First-principles data

compound & symmetry & system & theory & remark & result \\
\hline
emplectite BiCuS$_2$ & - & hole transport & r2SCAN + SOC & The undoped crystal's own electrons and holes change the coefficient by 10 μV/K or more up to 10¹⁹ per cm³ at 600 K and up to 10²⁰ at 900 K, and the second set's often at heavier doping and lower temperature too. Those values, of which some even have their sign reversed, hang on the gap, and on giving electrons and holes the same relaxation time. r2SCAN usually makes a gap too narrow & absolute Seebeck coefficient S(T = 300 K) at doping level N = 1e+18 cm⁻³ 643 μV/K; absolute Seebeck coefficient S(T = 300 K) at doping level N = 1e+19 cm⁻³ 445 μV/K; absolute Seebeck coefficient S(T = 300 K) at doping level N = 1e+20 cm⁻³ 250 μV/K; absolute Seebeck coefficient S(T = 300 K) at doping level N = 1e+21 cm⁻³ 95 μV/K \\
Cu1 Si2 & Cmcm, orthorhombic & - & r2SCAN meta-GGA & - & ρ 3.92 g cm⁻³; signed distance to the hull of all other phases (positive above) 206 meV per atom; cohesive energy per atom 4.24 eV per atom; DOS at E$_F$ 0.22 per eV per atom \\
Au1 Nb1 Zn2 & P4/mmm, tetragonal & - & r2SCAN meta-GGA & metallic, and in good metals electrons carry most of the heat & bulk-to-shear modulus ratio 2.86; P-wave velocity V$_P$ 4.42 km/s; shear sound velocity 2.16 km/s; average acoustic velocity 2.42 km/s; characteristic Debye temperature Θ 288 K; minimum lattice thermal conductivity κ$_{min}$ 0.77 W m-1 K-1 \\
Ba2 F6 Pb1 & Immm, orthorhombic & (010)-plane biaxial strain: +1.6% & r2SCAN meta-GGA & - & lowest optical-branch frequency at the BZ center (negative for an imaginary mode) -36.43 cm⁻¹ \\
m-HfO$_2$ & - & oxygen vacancy (V$_{\mathrm{O}}$), Wyckoff position 4e at (0.43, 0.17, 0.66) & DD-RSH-CAM & further charges may be stable & zero-phonon line (ZPL) for hole capture at q = +1 4.38 eV; lattice relaxation energy for hole capture by the +1 charge state 1.26 eV; avg. phonon energy (h⁺ capture at q = +1) 50 meV; lower bound on the HR factor for hole capture at charge +1 25.3; classical hole capture barrier from the configuration coordinate diagram (initial charge +1) 1.95 eV; PL band maximum ħω_max for radiative capture of a VBM hole in charge state +1 3.13 eV \\
Sc2ZrRu3 & P-3m1 & - & r2SCAN meta-GGA & - & interband ε$_2$ averaged over 800–2500 nm 15 \\
TlPbMnCl6 & P1 & - & r2SCAN+U+rVV10 shifted to the HSE06 gap & - & calculated absorption threshold measured from the band-gap energy 0.04 eV; optical absorption edge at 10 μm⁻¹ (direct transitions only) 3.05 eV; direct absorption coefficient at 589 nm 3.1 per μm; photovoltaic efficiency limit of a 0.5 μm film from direct optical transitions 26.6 % \\
SrMg5 & P4/mmm & - & r2SCAN meta-GGA & - & unit-cell parameter a 3.638 Å; c lattice constant 12.11 Å \\